{"compound": "L21 Ni2VGa", "method": "r2SCAN", "formation enthalpy [eV/atom]": -0.30}
{"compound": "Ta2NbRh", "space_group": "Fm-3m", "method": "r2SCAN", "formation enthalpy [eV/atom]": -0.29}
{"compound": "TiNi2Al3", "space_group": "P4/mmm", "method": "LDA", "remark": "doubtful: it includes the strain energy of another functional's geometry", "formation enthalpy [eV/atom]": -0.62}
{"compound": "MoB3", "space_group": "R-3m", "method": "PBEsol", "formation enthalpy [eV/atom]": -0.35}
{"compound": "SrPt2B2C", "space_group": "I4/mmm", "method": "r2SCAN", "formation enthalpy [eV/atom]": -0.56}
{"compound": "AsN", "space_group": "C2/m", "method": "r2SCAN+rVV10", "formation enthalpy [eV/atom]": 0.00}
{"compound": "Sr2CdUO6", "space_group": "P21/c", "method": "r2SCAN", "formation enthalpy [eV/atom]": -2.97}
{"compound": "Hf2Nb2Ge3", "space_group": "R-3m", "method": "r2SCAN", "formation enthalpy [eV/atom]": -0.39}
{"compound": "Mg2Ni12P7", "space_group": "P-6", "method": "r2SCAN", "formation enthalpy [eV/atom]": -0.58}
{"compound": "TaCoRhCu", "space_group": "Pmmm", "method": "r2SCAN", "formation enthalpy [eV/atom]": -0.23}
{"compound": "L10 CoPd", "method": "MACE-MPA-0 (machine-learned potential)", "remark": "not the ground state", "formation enthalpy [eV/atom]": 0.17}
{"compound": "MgNbCu4", "space_group": "F-43m", "method": "LDA", "formation enthalpy [eV/atom]": 0.06}
{"compound": "Ti4Cr9", "space_group": "R-3m", "method": "r2SCAN", "formation enthalpy [eV/atom]": 0.16}
{"compound": "GeSe", "space_group": "P63/mmc", "method": "r2SCAN+rVV10", "formation enthalpy [eV/atom]": -0.08, "measured": "GeSe (Pnma): formation enthalpy -50.3 kJ/mol (298.15 K)"}
{"compound": "Li2Hg2IrO6", "space_group": "C2/m", "method": "r2SCAN", "formation enthalpy [eV/atom]": -0.99}
{"compound": "CoFe6Ni7", "space_group": "P4/mmm", "method": "PBEsol", "formation enthalpy [eV/atom]": -0.04}
{"compound": "PbGe3Si2N8", "space_group": "R-3m", "method": "PET-OMat-S (machine-learned potential)", "formation enthalpy [eV/atom]": 0.06}
{"compound": "ilmenite CdSnO3", "method": "r2SCAN", "formation enthalpy [eV/atom]": -1.67}
{"compound": "NaV4O8", "space_group": "Cm", "method": "r2SCAN", "formation enthalpy [eV/atom]": -2.57}
{"compound": "Ca2Mg3Sn4", "space_group": "Cmce", "method": "r2SCAN", "formation enthalpy [eV/atom]": -0.36}
{"compound": "Sm2TlTe", "space_group": "Cmcm", "method": "HSE06", "formation enthalpy [eV/atom]": -1.11}
{"compound": "tellurantimony (Sb2Te3)", "method": "PBE+D3", "formation enthalpy [eV/atom]": -0.12, "measured": "formation enthalpy -56.49 kJ/mol (273 K, metal solution calorimetry)"}
{"compound": "Ti2PdPt", "space_group": "P4/mmm", "method": "r2SCAN", "formation enthalpy [eV/atom]": -0.77}
{"compound": "KAg7Br12", "space_group": "Im-3", "method": "r2SCAN+rVV10", "formation enthalpy [eV/atom]": -0.52}
{"compound": "Co3Al2Si", "space_group": "P-3m1", "method": "r2SCAN", "formation enthalpy [eV/atom]": -0.52}
{"compound": "Sc2Cu3Zn", "space_group": "P63/mmc", "method": "r2SCAN", "formation enthalpy [eV/atom]": -0.29}
{"compound": "Y4PdAuPb2", "space_group": "P-1", "system": "2 + 2 superlattice", "method": "AM05", "remark": "doubtful: it includes the strain energy of another functional's geometry", "formation enthalpy [eV/atom]": -0.69}
{"compound": "TlCuCd2Sb2S6", "space_group": "I-42m", "method": "r2SCAN", "formation enthalpy [eV/atom]": -0.51}
{"compound": "PrH3", "space_group": "Pmmn", "method": "r2SCAN", "formation enthalpy [eV/atom]": -0.61}
{"compound": "Sr2Pt4Zn3Si", "space_group": "P-4m2", "method": "r2SCAN", "formation enthalpy [eV/atom]": -0.80}
{"compound": "CsRbIn2O2", "space_group": "Cm", "method": "HSE06", "formation enthalpy [eV/atom]": -1.04}
{"compound": "RbInBiH", "space_group": "P3m1", "method": "MACE-MPA-0 (machine-learned potential)", "formation enthalpy [eV/atom]": -0.23}